DFT results

Task: estimate the r2SCAN with spin–orbit coupling result for tetragonal In₂GeTe (#122) (remark: The undoped crystal's own electrons and holes change the coefficient by 10 μV/K or more up to 10¹⁸ per cm³ at 300 K, up to 10¹⁹ at 600 K and up to 10¹⁹ at 900 K, and the second set's often at heavier doping and lower temperature too. Those values, of which some even have their sign reversed, hang on the gap, and on giving electrons and holes the same relaxation time. r2SCAN usually makes a gap too narrow. HSE06 gives these bands a gap of 0.36 eV).
Answer: undoped conductivity over relaxation time (a, 300 K) 0.091 ×10¹⁸ per Ω m s, undoped conductivity over relaxation time (a, 600 K) 0.57 ×10¹⁸ per Ω m s, undoped conductivity over relaxation time (a, 900 K) 1.3 ×10¹⁸ per Ω m s, undoped conductivity over relaxation time (c, 300 K) 0.072 ×10¹⁸ per Ω m s, undoped conductivity over relaxation time (c, 600 K) 0.46 ×10¹⁸ per Ω m s and undoped conductivity over relaxation time (c, 900 K) 1.1 ×10¹⁸ per Ω m s